According to DFT-r2SCAN, Mg<sub>4</sub>CdZnO<sub>6</sub> (P-3m1) (uniaxially strained by -0.8% along [0001]) has a mean transverse normal strain of 0.178 %.